Computed values

## alpha-PbO2-type SnO2 in Pbcn
SOGGA results
remark: doubtful
m_h* (harmonic average over directions): 2.174 m0

## InCdSbS(11-20) surface in R3m, terminated by InCdSbS over InCdSbS
r2SCAN+rVV10 results
displacement of surface cadmium atoms away from the middle of the slab: -0.73 Å
displacement of surface indium atoms away from the middle of the slab: -0.41 Å
displacement of surface antimony atoms away from the middle of the slab: 0.54 Å
displacement of surface sulfur atoms away from the middle of the slab: -0.32 Å

## Al2Cu2Se3S in C2, N-for-S substitution, in the growth that favours it most
r2SCAN with HSE06 band edges results
remark: further charges may be stable
defect formation energy with E_F halfway between the VBM and CBM: 1.33 eV

## MgBa2Se3 in Pnma, at 600 K
r2SCAN+rVV10 results
cubic anharmonic force as a percentage of the harmonic force at classical thermal displacements: 28
percent of heat-carrying phonon scattering due to four-phonon processes: 13
percent of lattice heat conduction due to interband phonon tunneling: 18

## CZSiS in Pmn2_1, -0.75% biaxial strain in the (001) plane
DD-RSH-CAM results
theoretical bandgap energy: 3.4 eV
measured: unstrained Cu2ZnSiS4 (orthorhombic, wurtzite-derived, Pmn21): band gap = 3.04 eV

## CaSiTeO6 in P312, temperature: 300
Boltzmann equation in PBEsol results
average lattice thermal conductivity at 300 K from the Boltzmann transport equation (PBEsol): 11.91 W/(m K)
lattice thermal conductivity along the least conductive direction at 300 K (BTE, PBEsol): 5.47 W/(m K)
max/min anisotropy ratio of κ_lat at 300 K from Boltzmann transport calculations using the PBEsol functional: 2.76
mean relative phonon linewidth at 300 K (BTE, PBEsol): 0.93 %
coherence fraction κ_C/κ_L at 300 K (PBEsol, BTE): 1.44 %

## Ti6BiSb in Amm2
DFT-r2SCAN results
incompressibility: 110 GPa

## ZrFe4Ni in F-43m
DFT-r2SCAN results
smallest iron–iron separation d_min: 2.41 Å
closest Fe–Ni contact distance: 2.83 Å
closest Zr–Fe contact distance: 2.83 Å

## Hf8In2C3N3 in P-3m1
DFT-r2SCAN results
interband part of Im ε(ω) at a photon energy of 0.5 eV: 50
interband part of Im ε(ω) at a photon energy of 0.75 eV: 41
interband part of Im ε(ω) at a photon energy of 1 eV: 38
interband part of Im ε(ω) at a photon energy of 1.25 eV: 26
interband part of Im ε(ω) at a photon energy of 1.5 eV: 23
interband part of Im ε(ω) at a photon energy of 2 eV: 22

## GaInZnSe3S in P1
DFT-r2SCAN results
powder SHG coefficient: 24.7 pm/V
maximum second-order NLO coefficient d for co-polarized fundamental and SH waves: 35.0 pm/V
Miller coefficient: 0.155 pm/V

## PtBiTe in Pmn2_1
r2SCAN+rVV10 results
plasma energy: 4.52 eV
root mean square (RMS) electron velocity on the Fermi surface: 6.28 ×10⁵ m/s
interconnect figure of merit ρλ: 16.2 ×10⁻¹⁶ Ω m²
lowest plasma frequency ω_p: 4.24 eV
largest intraband plasma frequency: 4.95 eV
resistivity–mean free path product along the best axis: 13.9 ×10⁻¹⁶ Ω m²

## Ag3Ni in P4/mmm
DFT-r2SCAN results
cell volume per atom: 15 A^3/atom

## tetragonal yttrium oxide fluoride in P4/nmm
DFT-r2SCAN results
ε_∞: 3.21
ionic permittivity: 10.4
refractive index n: 1.79
double refraction: 0.122
reflectivity below the band gap: 0.080
electronic polarizability volume: 4.05 Å³ per formula unit
measured: refractive index = 1.682 (tetragonal, at 589 nm, least principal value)

## Cd2Na2RbF7 in I4/mmm
r2SCAN + SOC results
valence-band spin splitting: 0.00 meV
k-linear spin-splitting coefficient of the valence band: 0.00 eV Å
conduction band spin-splitting energy: 0.00 meV
conduction band spin splitting parameter α_c: 0.00 eV Å

## As2Te2S in R-3m, (0001) surface, ending in Te over As
r2SCAN+rVV10 results
work of cleavage: 21.8 meV Å⁻²
isotropic surface stress f (tensile positive): 0.1 N/m

## FeSeS in Pmn2_1
r2SCAN shifted to the HSE06 gap results
a-axis refractive index at 589 nm: 4.15
index of refraction for b-polarized light (589 nm): 4.81
index of refraction along c at a wavelength of 589 nm: 4.45

## HfCu2Se3 in C2/m, Nb-for-Hf substitution
r2SCAN with HSE06 band edges results
number of unpaired spins in charge state +1: 0.00
number of unpaired spins in charge state 0: 1

## MnYbO4 in I4_1/amd
r2SCAN+U results
ρλ along the worst axis: 466 ×10⁻¹⁶ Ω m²
degree of spin polarization of the current: 100 %

## ScK2F5 in P4/mmm
SG4 results
lowest zone-centre optic mode frequency (negative when imaginary): -60.40 cm-1
mean high-frequency relative permittivity: 1.928
polarization-averaged long-wavelength refractive index: 1.389
optical birefringence (extraordinary minus ordinary): 0.018

## SrCu in P63/mmc
r2SCAN+rVV10 results
shear modulus G: 11.2 GPa
Young's modulus of elasticity: 29.4 GPa
transverse contraction ratio: 0.31
mass density: 4.10 g/cm3
inverse volume compressibility: 25.2 GPa
A_U: 1.2

## CuPN2 in I-42d
DFT-r2SCAN results
constant-volume specific heat capacity at 298 K: 0.519 J/g·K

## CsK2Fe3P4O14Cl in P-1
r2SCAN+U results
incompressibility: 46 GPa

## C12H14N2O2Se4 in P2_1/c, on the lattice of C12H14N2O2S4
TM results
theoretical bandgap energy: 1.1 eV

## CoIrTiSi in F-43m
DFT (LDA) results
remark: not the ground state
DOS within ~0.2 eV of E_F: 0.648 states/eV per atom
average electron speed at the Fermi level: 1.559 10⁵ m/s
spin polarization near E_F: -24.95 %
highest spin magnetic moment among all atomic sites: 1.325 μB